DFT results

When the (110) surface plane of RbAlS2 [Ama2, No. 40] (slab thickness = 13.1 Å) is calculated with DFT (r2SCAN), the E_vac − E_CBM is 2.3 eV. We ran DFT (r2SCAN) on the (112) surface plane of Ti2Ni2GaSb [I-42d, No. 122] (outermost layer GaSb, subsurface 2 Ni, from the bulk band edges) and found that its E_vac − E_CBM is 4.4 eV.